Computed values

## Ba2FeCrO5 in P-62m, no. 189
r²SCAN+U results
cell volume (54 atoms): 842.9 Å³

## TlBiS2 in R-3m, no. 166
r²SCAN+D3 results
cell volume (hexagonal axes, 12 atoms): 321.2 Å³
volume per atom: 26.77 Å³

## Li2ZnSiO4 in Pc, no. 7
DFT (r2SCAN) results
cell volume (Z = 2): 162.9 Å³

## YPd2Sb2 in P4/nmm, no. 129
DFT (r2SCAN) results
cell volume (Z = 2): 220.8 Å³

## KO in P6_3/mmc, no. 194
MACE-MPA-0 (machine-learned potential) results
cell volume (8 atoms): 153.1 Å³

## AlBN2 in P-6m2, no. 187
rev-vdW-DF2 results
cell volume (12 atoms): 148.7 Å³

## InGaN2 in P-3m1, no. 164
DFT (PBEsol) results
cell volume: 104.4 Å³
number of formula units Z: 2

## Co2Ni2InSb in P-6m2
SevenNet-0 (machine-learned potential) results
remark: not the ground state
cell volume (6 atoms): 83.72 Å³
volume per atom: 13.95 Å³

## Sn2GeSiO8 in C2/m, no. 12
DFT (PBEsol) results
cell volume: 248.6 Å³
number of formula units Z: 2

## Na5Mg12Al12 in I-43m, no. 217
DFT (PBEsol) results
cell volume: 1192 Å³
number of formula units Z: 2

## La8Ir3PdTe4 in R-3m
r²SCAN+rVV10 results
cell volume (hexagonal axes, 48 atoms): 1449 Å³

## KSrTa2O6 in P4/mmm, no. 123
DFT (r2SCAN) results
cell volume (Z = 1): 128.9 Å³

## Pb4SnSe5 in R-3m
SevenNet-l3i5 (machine-learned potential) results
cell volume (hexagonal axes, 30 atoms): 889.2 Å³

## RbNa2InBr4 in P2/m, no. 10
r²SCAN+rVV10 results
cell volume (Z = 1): 249.4 Å³

## NiCu5 in P4/mmm
EAM (force field) results
cell volume (6 atoms): 70.08 Å³

## CaAg2S2 in I4/mmm, no. 139
DFT (PBEsol) results
cell volume: 194.9 Å³
number of formula units Z: 2

## Ge3Si7 in I-4m2, no. 119
MACE-MPA-0 (machine-learned potential) results
cell volume: 424.0 Å³
number of formula units Z: 2

## ceria (CeO2) in Fm-3m, no. 225
SevenNet-0 (machine-learned potential) results
cell volume: 163.2 Å³
number of formula units Z: 4
volume per atom: 13.60 Å³

## AlVC2 in R-3m, no. 166
PET-OMat-S (machine-learned potential) results
cell volume (hexagonal axes, Z = 3): 111.3 Å³

## Ti2NbN3 in C2/m
SevenNet-0 (machine-learned potential) results
cell volume: 121.6 Å³
number of atoms in the cell: 12

## Bi3SbSeTe5 in R3m, no. 160
rev-vdW-DF2 results
cell volume (hexagonal axes): 995.2 Å³
number of atoms in the cell: 30

## Pd2InGa in P4/mmm, no. 123
DFT (PBEsol) results
cell volume: 63.05 Å³
number of formula units Z: 1

## Y2Te3 in R-3, no. 148
r²SCAN+rVV10 results
cell volume (hexagonal axes): 1066 Å³
number of atoms in the cell: 30

## Ta3Zr3GaBi2 in P-62m
SCAN results
remark: doubtful: the cell's symmetry or starting geometry may have kept it from a lower structure
cell volume: 186.0 Å³
number of atoms in the cell: 9
volume per atom: 20.67 Å³

## Cr2Fe in Fmmm, no. 69
DFT (PBEsol) results
cell volume: 131.8 Å³
number of atoms in the cell: 12

## HfAg5 in P4/mmm, no. 123
DFT (r2SCAN) results
cell volume (6 atoms): 107.8 Å³

## MgAl2TiO6 in R3, no. 146
DFT (r2SCAN) results
cell volume (hexagonal axes, Z = 3): 279.0 Å³

## Al4Si2SeS in I-4
MS-PBEl results
cell volume: 366.3 Å³
number of atoms in the cell: 16

## ScAlSi in Cmcm, no. 63
DFT (r2SCAN) results
cell volume (12 atoms): 205.9 Å³

## Be16Si16BiAs31 in C2, no. 5
r²SCANh results
cell volume: 2438 Å³
number of atoms in the cell: 128

## NaSnP in P6_3mc, no. 186
PBE+D3(BJ) results
cell volume (Z = 2): 147.8 Å³

## Ca3PtCu in P2_1/m, no. 11
PET-OMAD-S (machine-learned potential) results
cell volume (10 atoms): 244.5 Å³